1. Ba2SnTe2S2 (P21/m), electrons: r2SCAN+SOC (remark: The undoped crystal's own electrons and holes change the coefficient by 10 μV/K or more up to 10¹⁸ per cm³ at 900 K, and the second set's often at heavier doping and lower temperature too. Those values hang on the gap, and on giving electrons and holes the same relaxation time. r2SCAN usually makes a gap too narrow. HSE06 gives these bands a gap of 1.30 eV) (PF/τ)_max (300 K, abs(S) ≥ 100 μV/K) 5.0 ×10¹⁰ W/(m K² s), (PF/τ)_max (600 K, abs(S) ≥ 100 μV/K) 17 ×10¹⁰ W/(m K² s), (PF/τ)_max (900 K, abs(S) ≥ 100 μV/K) 37 ×10¹⁰ W/(m K² s)
2. cubic rubidium lead trifluoride, electron carriers: HSE06+SOC (S²σ/τ)_max at T = 300 K 2.6 ×10¹⁰ W/(m K² s), (S²σ/τ)_max at T = 600 K 7.1 ×10¹⁰ W/(m K² s), (S²σ/τ)_max at T = 900 K 13 ×10¹⁰ W/(m K² s)